Simulation summary

At the r2SCAN meta-GGA level, GdPdSb2 [P4/nmm, No. 129] shows a log moment slope with log volume of 0.02 and a hydrostatic bulk modulus of 72.3 GPa.
At the DFT (PBEsol) level, La3BiSe2 [P-3m1] (+1.5% biaxial strain in the (0001) plane) shows a calculated band gap of 0.00 eV.
According to r2SCAN meta-GGA, ScPdAg [Cmcm, No. 63] has a permittivity at 633 nm (ε1) of -3.8 and a permittivity at 633 nm (ε2) of 15.
At the r2SCAN meta-GGA level, As_Se (site 1 of 2) in SrCa5Se6 [C2/m, No. 12] (1 in 18) shows a net spin moment of the cell of 1 μB.
At the G0W0+BSE level, SiGeO4 [P2221] (2 + 2 superlattice) shows a binding energy of the lowest direct exciton of 1.758 eV, an energy of the lowest bright exciton of 6.373 eV and a refractive index at 589 nm with excitons of 1.565.
At the r²SCAN+rVV10 with HSE06 band edges level, Sb_Sn in 1T-tin(IV) selenide [P-3m1, No. 164] shows a zero phonon line (hole capture at charge 0) of 0.76 eV, a relaxation energy (hole capture at charge 0) of 0.21 eV, a mean phonon energy (hole capture at charge 0) of 19 meV, a lower bound on the Huang Rhys factor (hole capture at charge 0) of 11.0, a classical barrier to nonradiative capture (hole capture at charge 0) of 0.36 eV and an emission peak if radiative (hole capture at charge 0) of 0.55 eV.
According to DFT-LDA, LiMgP [R-3m] has an electron effective mass of 0.32 m_e.
At the r²SCAN+rVV10 level, CaMg2SbAs [P3m1, No. 156] (at 600 K) shows a lattice thermal conductivity of 2.2 W/(m K), an isotopically pure lattice thermal conductivity of 2.2 W/(m K), a lattice thermal conductivity in 100 nm grains of 1.7 W/(m K), a lattice thermal diffusivity of 1.4 mm²/s, an isochoric heat capacity of 1.59 MJ/(m³ K) and a heat capacity weighted anharmonic linewidth percent of frequency of 3.1.
At the r2SCAN meta-GGA level, Ni5AgCu4Bi2 [Cm] shows a mean distance from the Bi site to its 14 nearest neighbours of 2.817 Å.
According to r²SCAN + SOC, holes in SrScO(AsO4) [C2/c] has a highest power factor over relaxation time (300 K) of 33 ×10¹⁰ W/(m K² s), a highest power factor over relaxation time (600 K) of 43 ×10¹⁰ W/(m K² s) and a highest power factor over relaxation time (900 K) of 48 ×10¹⁰ W/(m K² s).
According to PET-MAD-S 1.6 (machine-learned potential), Cu2Al3 [I4/mmm, No. 139] has a volume of 13.7 Å³/atom.
At the r²SCAN+rVV10 level, C12H8N4O14Pr2 [C2/c, No. 15] shows a shear modulus of 13.6 GPa, a Young's modulus of 34.9 GPa, a Poisson ratio of 0.29, a density of 2.54 g/cm³, a hydrostatic bulk modulus of 23.7 GPa and a universal anisotropy index of 3.9.
At the DFT (PBEsol) level, HfTi3O8 [Immm] (+1.6% uniaxial strain along [100]) shows a hole mass (harmonic mean over directions) of 2.096 m_e, an energy relative to the unstrained cell of 3.231 meV/atom and a uniaxial stress, positive in tension of 5.907 GPa.
At the r2SCAN meta-GGA level, TaTi5In2 [I4/mmm, No. 139] shows a density of states within about 0.4 eV of the Fermi level of 1.181 states/eV per atom and an energy of mixing from Ti3In and Ta3In in the P4/mmm structure of -46.30 meV/atom.
At the r²SCAN+rVV10 level, C4H5N3BrCl [P-1, No. 2] shows a formation energy of -0.18 eV/atom.
According to r2SCAN meta-GGA, Ca3Pd3Pt [Cmcm] has a colour CIELAB (L*) of 76, a colour CIELAB (a*) of 2, a colour CIELAB (b*) of 3 and a colour CIELAB (C*) of 3.
According to HSE06 hybrid DFT, LiMo2O4 [C2/c, No. 15] has a sizes of the largest moments within atomic spheres (Mo) of 1.56 μB.
According to r2SCAN meta-GGA, TbMoB4 [Pbam, No. 55] (at 600 K) has a lattice thermal conductivity within one 100 nm grain (a) of 7.1 W/(m K), a lattice thermal conductivity within one 100 nm grain (b) of 6.5 W/(m K) and a lattice thermal conductivity within one 100 nm grain (c) of 7.3 W/(m K).
At the r2SCAN meta-GGA level, the (110) surface plane of pyrite-type ruthenium diselenide (top layer Se, then Ru2Se2, from the bulk band edges) shows a surface electron affinity of 4.90 eV.
At the r²SCAN+rVV10 level, the Mössbauer hyperfine parameters of 121Sb in Ba5Sb4 [Cmce, No. 64] shows a mean isomer shift against InSb of 0.87 mm/s.
At the r²SCAN + SOC level, mobile holes (h⁺) in In4P6N12S [Cm, No. 8] (remark: The undoped crystal's own electrons and holes change the coefficient by 10 μV/K or more up to 10¹⁹ per cm³ at 900 K, and the second set's often at heavier doping and lower temperature too. Those values hang on the gap, and on giving electrons and holes the same relaxation time. r2SCAN usually makes a gap too narrow. HSE06 gives these bands a gap of 1.52 eV) shows a Seebeck coefficient at 900 K (doping 1e+18 per cm³) of 216 μV/K, a Seebeck coefficient at 900 K (doping 1e+19 per cm³) of 511 μV/K, a Seebeck coefficient at 900 K (doping 1e+20 per cm³) of 331 μV/K and a Seebeck coefficient at 900 K (doping 1e+21 per cm³) of 128 μV/K.
According to r2SCAN meta-GGA, Ag4Au3In2 [P-1, No. 2] has a volume of 18.3 Å³/atom.
At the r2SCAN meta-GGA level, Li2CdSn [Fm-3m, No. 225] shows an interband ε2 (3 eV) of 7.7 and an interband ε2 (5 eV) of 3.0.
At the r2SCAN meta-GGA level, Hf6MnBi2 [P-62m, No. 189] shows a states at Fermi level with spin-orbit coupling of 0.41 per eV per atom.